Simulation summary

When CdCuAgSiTe$_{4}$ (I$\bar{4}$) is calculated with r²SCAN, the Frohlich coupling (hole) is 0.29 and the Frohlich coupling (electron) is 0.14.